Task: estimate the GGA-PBEsol result for MgZnSi2O6 [I222, orthorhombic].
Answer: cell volume 562.6 Å³ and number of formula units Z 4

Task: estimate the rev-vdW-DF2 result for KY(TeO3)2 [Pnma, orthorhombic].
Answer: cell volume (40 atoms) 690.0 Å³

Q: What does r²SCAN give for Mo3Al2Ge4 [C2]?
A: The cell volume (Z = 2) is 270.2 Å³ and the volume per atom is 15.01 Å³.

Task: estimate the GGA-PBEsol result for InAlB2Sb4 [Cm].
Answer: cell volume 391.8 Å³ and number of atoms in the cell 16

Task: estimate the HSE result for HfTiMoCu [P4mm, tetragonal].
Answer: cell volume (4 atoms) 65.98 Å³

Q: What does r²SCAN give for NaCuRhF6 [P42nm]?
A: The cell volume (18 atoms) is 218.2 Å³.

Q: What does N12 give for Cu2HgTiSeTe3 [Cm, monoclinic]?
A: The cell volume (16 atoms) is 433.4 Å³.

Q: What does optB88-vdW give for ottemannite Sn2S3?
A: The cell volume is 484.6 Å³, the number of formula units Z is 4 and the volume per atom is 24.23 Å³.

Task: estimate the r²SCAN result for PtNi2Al3 [P4/mmm, tetragonal].
Answer: cell volume 75.88 Å³ and number of formula units Z 1

Q: What does MACE-MPA-0 (machine-learned potential) give for V6IrRh3 [Amm2, orthorhombic]?
A: The cell volume (20 atoms) is 273.8 Å³.

Task: estimate the r²SCAN result for Cu3AuSn6 [R-3m, rhombohedral].
Answer: cell volume (hexagonal axes) 644.8 Å³, number of atoms in the cell 30 and volume per atom 21.49 Å³

Task: estimate the r²SCAN result for Li3LaPBi [P3m1].
Answer: cell volume (Z = 1) 127.3 Å³

Task: estimate the HSE result for NiIrCu12 [P-1, triclinic].
Answer: cell volume 168.2 Å³ and number of formula units Z 1

Q: What does GGA-PBEsol give for Pd5Te [C2/m]?
A: The cell volume (24 atoms) is 377.9 Å³.

Q: What does PET-OMat-S (machine-learned potential) give for Li2MnF6 [Cmmm, orthorhombic]?
A: The cell volume (Z = 4) is 416.3 Å³.

Task: estimate the GGA-PBEsol result for TaTi4Tl3 [Cmmm].
Answer: cell volume 292.6 Å³ and number of atoms in the cell 16

Task: estimate the Stillinger-Weber (force field) result for Zn3S2Te [I-4m2].
Answer: cell volume (Z = 2) 273.7 Å³

Task: estimate the r²SCAN result for Ru2AgNiAl4 [P4mm, tetragonal].
Answer: cell volume 109.1 Å³ and number of formula units Z 1

Task: estimate the rev-vdW-DF2 result for Pt2InP [Pmn21, orthorhombic].
Answer: cell volume 139.5 Å³ and number of formula units Z 2

Q: What does optB88-vdW give for ZrAg2In4 [P4/mmm]?
A: The cell volume is 157.8 Å³, the number of atoms in the cell is 7 and the volume per atom is 22.55 Å³.

Q: What does AM05 give for cubic CsGeI3?
A: The cell volume (Z = 1) is 206.8 Å³.

Q: What does RPBE give for Nd3Te4 [I-43d]?
A: The cell volume (Z = 4) is 897.7 Å³.

Task: estimate the PET-OMat-S (machine-learned potential) result for Cr5Ta [P6/mmm].
Answer: cell volume (6 atoms) 79.88 Å³ and volume per atom 13.31 Å³

Q: What does r²SCAN give for MgZrMo [P4/nmm, tetragonal]?
A: The cell volume is 121.6 Å³ and the number of atoms in the cell is 6.

Task: estimate the r2SCAN+rVV10 result for Cd3HgSe4 [R3m, rhombohedral].
Answer: cell volume (hexagonal axes, 24 atoms) 685.0 Å³

Task: estimate the r²SCAN result for Ag3Fe(CN)6 [P-31m, trigonal].
Answer: cell volume 287.2 Å³ and number of formula units Z 1

Task: estimate the SOGGA result for K2TaAlO6 [Fm-3m].
Answer: cell volume (Z = 4) 473.8 Å³

Q: What does HSE give for RbHf2Cl6 [P-31m, trigonal]?
A: The cell volume (9 atoms) is 262.6 Å³ and the volume per atom is 29.18 Å³.

Q: What does r²SCAN give for MnFe5Al6 [C2/m]?
A: The cell volume (24 atoms) is 303.6 Å³.

Task: estimate the LAK result for CaCu5-type LaCu5 [P6/mmm].
Answer: cell volume (Z = 1) 99.44 Å³

Q: What does GGA-PBEsol give for OsGa2 [Fddd]?
A: The cell volume (Z = 8) is 336.7 Å³.

Task: estimate the HSEsol result for BaWO3 [Pm-3m, cubic].
Answer: cell volume 63.78 Å³, number of atoms in the cell 5 and volume per atom 12.76 Å³